Crystal; Space group; Case; Functional; Remark; Result
Ca3Ga2N4; C2/c; Ga on N's site, site 8f at 0.12 0.33 0.02, in the growth that favours it most; r²SCAN with HSE06 band edges; further charges may be stable; formation energy E_f of the defect with charge -2 for a Fermi level at the top of the valence band 8.84 eV
CoP2; P21/c; S on P's site, site 4e at 0.34 0.63 0.13, in the growth that favours it most; r²SCAN with HSE06 band edges; -; "formation energy E_f of the defect with charge +1 for a Fermi level at the top of the valence band -0.20 eV; formation energy E_f of the defect with charge 0 for a Fermi level at the top of the valence band 0.55 eV"
Ag2Cd3P10; R3m, No. 160; H in an interstitial position (H_i), in the growth regime where the defect forms most readily; r²SCAN with HSE06 band edges; -; "formation energy E_f of the defect with charge +1 for a Fermi level at the top of the valence band 0.78 eV; formation energy E_f of the defect with charge -1 for a Fermi level at the top of the valence band 2.91 eV"
BeAl2SiN4; I-42m, No. 121; Mg at the Al position (Mg_Al), in the growth regime where the defect forms most readily; r²SCAN with HSE06 band edges; further charges may be stable; "formation energy E_f of the defect with charge 0 for a Fermi level at the top of the valence band 2.76 eV; formation energy E_f of the defect with charge -1 for a Fermi level at the top of the valence band 4.10 eV"
B4 magnesium selenide; -; Se self-interstitial (Se_i), in the growth regime where the defect forms most readily; r²SCAN+rVV10 with HSE06 band edges; -; "formation energy E_f of the defect with charge +3 for a Fermi level at the top of the valence band 0.93 eV; formation energy E_f of the defect with charge +2 for a Fermi level at the top of the valence band 0.41 eV; formation energy E_f of the defect with charge +1 for a Fermi level at the top of the valence band 0.84 eV; formation energy E_f of the defect with charge 0 for a Fermi level at the top of the valence band 1.51 eV; formation energy E_f of the defect with charge -2 for a Fermi level at the top of the valence band 6.92 eV"
chalcopyrite CuGaTe2; I-42d; Ga on Te's site, in the growth that favours it most; r²SCAN+rVV10 with HSE06 band edges; -; "formation energy E_f of the defect with charge -1 for a Fermi level at the top of the valence band 2.72 eV; formation energy E_f of the defect with charge -2 for a Fermi level at the top of the valence band 3.91 eV; formation energy E_f of the defect with charge -3 for a Fermi level at the top of the valence band 5.52 eV"
BaAs2; Pc, No. 7; Te at the As position (Te_As), 2a site at x = 0.9, y = 0.35, z = 0.71, growth conditions giving the lowest defect formation energy; r²SCAN+rVV10 with HSE06 band edges; -; "formation energy E_f of the defect with charge +1 for a Fermi level at the top of the valence band 1.30 eV; formation energy E_f of the defect with charge 0 for a Fermi level at the top of the valence band 1.88 eV; formation energy E_f of the defect with charge -1 for a Fermi level at the top of the valence band 2.49 eV; formation energy E_f of the defect with charge -2 for a Fermi level at the top of the valence band 3.58 eV; formation energy E_f of the defect with charge -3 for a Fermi level at the top of the valence band 4.73 eV"
Al2TeSe2; I41md, No. 109; Se-on-Te antisite (Se_Te), in the growth regime where the defect forms most readily; r²SCAN+rVV10 with HSE06 band edges; -; "formation energy E_f of the defect with charge +1 for a Fermi level at the top of the valence band 0.02 eV; formation energy E_f of the defect with charge 0 for a Fermi level at the top of the valence band 0.17 eV; formation energy E_f of the defect with charge -1 for a Fermi level at the top of the valence band 3.37 eV"
2H-BaNiO3; P63/mmc; interstitial O, in the growth that favours it most; r²SCAN with HSE06 band edges; further charges may be stable; formation energy E_f of the defect with charge 0 for a Fermi level at the top of the valence band 2.49 eV
TaRuSb; F-43m; Te on Sb's site, in the growth that favours it most; r²SCAN with HSE06 band edges; further charges may be stable; "formation energy E_f of the defect with charge +1 for a Fermi level at the top of the valence band -0.46 eV; formation energy E_f of the defect with charge 0 for a Fermi level at the top of the valence band 0.83 eV"
Cd4ZnS5; R3m; S on Cd's site, site 3a at 0 0 0.2, in the growth that favours it most; r²SCAN with HSE06 band edges; -; "formation energy E_f of the defect with charge +2 for a Fermi level at the top of the valence band 1.18 eV; formation energy E_f of the defect with charge +1 for a Fermi level at the top of the valence band 1.40 eV; formation energy E_f of the defect with charge 0 for a Fermi level at the top of the valence band 2.09 eV; formation energy E_f of the defect with charge -1 for a Fermi level at the top of the valence band 3.81 eV; formation energy E_f of the defect with charge -2 for a Fermi level at the top of the valence band 5.78 eV"
ordered Ga0.5Al1.5O3; P-1, No. 2; N at the O position (N_O), 2i site at (0.26, 0.51, 0.0), under the growth conditions most favorable for the defect; r²SCAN with HSE06 band edges; -; "formation energy E_f of the defect with charge +1 for a Fermi level at the top of the valence band 1.26 eV; formation energy E_f of the defect with charge 0 for a Fermi level at the top of the valence band 2.46 eV; formation energy E_f of the defect with charge -1 for a Fermi level at the top of the valence band 5.77 eV"
silver metaphosphate; P21/c, No. 14; Ca at the Ag position (Ca_Ag), in the growth regime where the defect forms most readily; r²SCAN with HSE06 band edges; -; formation energy E_f of the defect with charge -1 for a Fermi level at the top of the valence band 5.45 eV
Ba2AsSe3Br; Pnma; Br on Se's site, site 8d at 0.21 0.0 0.42, in the growth that favours it most; r²SCAN+rVV10 with HSE06 band edges; -; "formation energy E_f of the defect with charge +1 for a Fermi level at the top of the valence band 0.18 eV; formation energy E_f of the defect with charge 0 for a Fermi level at the top of the valence band 1.16 eV; formation energy E_f of the defect with charge -1 for a Fermi level at the top of the valence band 2.60 eV"
silicon carbide; P3m1, No. 156; Si vacancy defect (Vac_Si), Wyckoff 1b, x = 1/3, y = 2/3, z = 0.2, at the chemical potential limit most favourable to the defect; r²SCAN with HSE06 band edges; -; "formation energy E_f of the defect with charge +2 for a Fermi level at the top of the valence band 3.21 eV; formation energy E_f of the defect with charge +1 for a Fermi level at the top of the valence band 4.58 eV; formation energy E_f of the defect with charge -1 for a Fermi level at the top of the valence band 8.31 eV; formation energy E_f of the defect with charge -2 for a Fermi level at the top of the valence band 10.83 eV; formation energy E_f of the defect with charge -3 for a Fermi level at the top of the valence band 13.79 eV"
ordered AlSb0.25As0.75; P-43m, No. 215; O at the Sb position (O_Sb), in the growth regime where the defect forms most readily; r²SCAN+rVV10 with HSE06 band edges; -; "formation energy E_f of the defect with charge +1 for a Fermi level at the top of the valence band 1.82 eV; formation energy E_f of the defect with charge 0 for a Fermi level at the top of the valence band 2.97 eV; formation energy E_f of the defect with charge -1 for a Fermi level at the top of the valence band 4.16 eV"
PbB4O7; Pmn21; Nd substitutional on Pb, in the growth regime where the defect forms most readily; r²SCAN with HSE06 band edges; further charges may be stable; "formation energy E_f of the defect with charge +1 for a Fermi level at the top of the valence band -3.04 eV; formation energy E_f of the defect with charge 0 for a Fermi level at the top of the valence band 1.92 eV"
tetragonal lead monoxide; -; N at the O position (N_O), in the growth regime where the defect forms most readily; r²SCAN+rVV10 with HSE06 band edges; further charges may be stable; formation energy E_f of the defect with charge -1 for a Fermi level at the top of the valence band 3.55 eV
BaSr2F6; I4/mmm, No. 139; F self-interstitial (F_i), in the growth regime where the defect forms most readily; r²SCAN with HSE06 band edges; -; formation energy E_f of the defect with charge -1 for a Fermi level at the top of the valence band 2.89 eV
8H-zinc sulphide; -; Zn self-interstitial (Zn_i), in the growth regime where the defect forms most readily; r²SCAN with HSE06 band edges; further charges may be stable; "formation energy E_f of the defect with charge +2 for a Fermi level at the top of the valence band -1.28 eV; formation energy E_f of the defect with charge +1 for a Fermi level at the top of the valence band 0.99 eV; formation energy E_f of the defect with charge 0 for a Fermi level at the top of the valence band 3.37 eV"
RbBSe3; P21/c, No. 14; S at the Se position (S_Se), 4e site at (0.04, 0.69, 0.86), most favorable growth conditions for the defect; r²SCAN+rVV10 with HSE06 band edges; further charges may be stable; "formation energy E_f of the defect with charge +1 for a Fermi level at the top of the valence band 0.00 eV; formation energy E_f of the defect with charge 0 for a Fermi level at the top of the valence band 0.02 eV"
C20H4F10O6; P21/c, No. 14; Cl at the F position (Cl_F), 4e site at (0.1, 0.03, 0.67), most favorable growth conditions for the defect; r²SCAN+rVV10 with HSE06 band edges; -; formation energy E_f of the defect with charge 0 for a Fermi level at the top of the valence band 0.08 eV
ZnSiAsP; I212121, No. 24; Co at the Zn position (Co_Zn), in the growth regime where the defect forms most readily; r²SCAN with HSE06 band edges; further charges may be stable; "formation energy E_f of the defect with charge +3 for a Fermi level at the top of the valence band 1.57 eV; formation energy E_f of the defect with charge +2 for a Fermi level at the top of the valence band 1.56 eV; formation energy E_f of the defect with charge +1 for a Fermi level at the top of the valence band 1.04 eV; formation energy E_f of the defect with charge 0 for a Fermi level at the top of the valence band 0.97 eV; formation energy E_f of the defect with charge -1 for a Fermi level at the top of the valence band 2.18 eV; formation energy E_f of the defect with charge -2 for a Fermi level at the top of the valence band 4.50 eV"
PdGeSeS2; C2/m, No. 12; S self-interstitial (S_i), in the growth regime where the defect forms most readily; r²SCAN+rVV10 with HSE06 band edges; further charges may be stable; "formation energy E_f of the defect with charge 0 for a Fermi level at the top of the valence band 1.83 eV; formation energy E_f of the defect with charge -2 for a Fermi level at the top of the valence band 6.29 eV"
Sm2CoScO6; P21/c; O vacancy, site 4e at 0.33 0.03 0.24, in the growth that favours it most; r²SCAN with HSE06 band edges; further charges may be stable; "formation energy E_f of the defect with charge +1 for a Fermi level at the top of the valence band 0.34 eV; formation energy E_f of the defect with charge 0 for a Fermi level at the top of the valence band 3.16 eV"
MgZnTeSe; R3m; Pm on Zn's site, in the growth that favours it most; r²SCAN+rVV10 with HSE06 band edges; further charges may be stable; "formation energy E_f of the defect with charge +1 for a Fermi level at the top of the valence band 0.63 eV; formation energy E_f of the defect with charge -1 for a Fermi level at the top of the valence band 4.87 eV; formation energy E_f of the defect with charge -2 for a Fermi level at the top of the valence band 7.83 eV; formation energy E_f of the defect with charge -3 for a Fermi level at the top of the valence band 10.32 eV"
α-tin monoselenide; -; Sn-on-Se antisite (Sn_Se), in the growth regime where the defect forms most readily; r²SCAN+rVV10 with HSE06 band edges; further charges may be stable; "formation energy E_f of the defect with charge +4 for a Fermi level at the top of the valence band 0.47 eV; formation energy E_f of the defect with charge +3 for a Fermi level at the top of the valence band 0.95 eV; formation energy E_f of the defect with charge +2 for a Fermi level at the top of the valence band 1.27 eV; formation energy E_f of the defect with charge +1 for a Fermi level at the top of the valence band 1.28 eV; formation energy E_f of the defect with charge -1 for a Fermi level at the top of the valence band 2.11 eV"
In2AlN3; Cmc21, No. 36; Fe at the In position (Fe_In), in equilibrium with the competing phases the host would decompose into; r²SCAN with HSE06 band edges; -; "formation energy E_f of the defect with charge 0 for a Fermi level at the top of the valence band 0.72 eV; formation energy E_f of the defect with charge -1 for a Fermi level at the top of the valence band 3.63 eV"
ordered Hg0.5Cd0.5Te; P-4m2, No. 115; Te-on-Cd antisite (Te_Cd), in the growth regime where the defect forms most readily; r²SCAN+rVV10 with HSE06 band edges; further charges may be stable; "formation energy E_f of the defect with charge +2 for a Fermi level at the top of the valence band 0.93 eV; formation energy E_f of the defect with charge +1 for a Fermi level at the top of the valence band 1.05 eV; formation energy E_f of the defect with charge 0 for a Fermi level at the top of the valence band 1.36 eV"
Mg2Si2AsP3; C2, No. 5; Al at the Si position (Al_Si), in the growth regime where the defect forms most readily; r²SCAN with HSE06 band edges; -; "formation energy E_f of the defect with charge +1 for a Fermi level at the top of the valence band 2.11 eV; formation energy E_f of the defect with charge 0 for a Fermi level at the top of the valence band 1.64 eV; formation energy E_f of the defect with charge -1 for a Fermi level at the top of the valence band 1.69 eV"
CsBaB3O6; P321, No. 150; B vacancy defect (Vac_B), 6g position, fractional coordinates 0.2, 0.58, 0.71, growth environment where the defect forms most readily; r²SCAN with HSE06 band edges; -; "formation energy E_f of the defect with charge +1 for a Fermi level at the top of the valence band 1.64 eV; formation energy E_f of the defect with charge 0 for a Fermi level at the top of the valence band 3.61 eV; formation energy E_f of the defect with charge -1 for a Fermi level at the top of the valence band 6.19 eV; formation energy E_f of the defect with charge -2 for a Fermi level at the top of the valence band 9.61 eV; formation energy E_f of the defect with charge -3 for a Fermi level at the top of the valence band 14.04 eV"
ordered Sr0.5Ca0.5P; P-62m, No. 189; S at the P position (S_P), 4h position, fractional coordinates 1/3, 2/3, 0.31, in the growth environment where the defect forms most easily; r²SCAN+rVV10 with HSE06 band edges; -; "formation energy E_f of the defect with charge +1 for a Fermi level at the top of the valence band 1.40 eV; formation energy E_f of the defect with charge 0 for a Fermi level at the top of the valence band 1.54 eV; formation energy E_f of the defect with charge -1 for a Fermi level at the top of the valence band 1.89 eV"